First-principles data

With r2SCAN meta-GGA, we obtain for NbIrTiAl (space group F-43m) (remark: not the ground state) a unit-cell volume of 252.3 Å³ and a number of formula units Z of 4.
With rVV10, we obtain for HgF2 (space group P3m1) a unit-cell volume (9 atoms) of 133.3 Å³ and a volume per atom of 14.81 Å³.
With optB88-vdW, we obtain for LiSrZrNbO6 (space group F-43m) a unit-cell volume (Z = 4) of 539.1 Å³.
With SOGGA, we obtain for Na5PS (space group P4/mmm) a unit-cell volume (7 atoms) of 151.7 Å³ and a volume per atom of 21.68 Å³.
Calculations on Y6Ga2O (space group P2_1/c) with r2SCAN meta-GGA yield a unit-cell volume of 448.7 Å³ and a number of formula units Z of 2.
With r2SCAN+rVV10, we obtain for KLaSbH (space group P4/nmm) a unit-cell volume (8 atoms) of 225.6 Å³ and a volume per atom of 28.20 Å³.
With r2SCAN meta-GGA, we obtain for Cu3Co (space group Immm) a unit-cell volume (8 atoms) of 92.39 Å³.
Calculations on Ti8NbVCo2 (space group I4/mmm) with DFT (PBEsol) yield a unit-cell volume of 356.8 Å³ and a number of formula units Z of 2.
With r2SCAN+rVV10, we obtain for BiSc3O6 (space group Pc) a unit-cell volume (80 atoms) of 987.2 Å³.
With optB86b-vdW, we obtain for CaFe4Sb12 (space group Im-3) a unit-cell volume of 764.0 Å³, a number of atoms in the cell of 34 and a volume per atom of 22.47 Å³.
With r2SCAN meta-GGA, we obtain for Ir2RhPt (space group I4/mmm) a unit-cell volume of 114.6 Å³ and a number of atoms in the cell of 8.
With DFT-LDA, we obtain for K2AgF5 (space group P4/mmm) a unit-cell volume of 129.4 Å³ and a number of formula units Z of 1.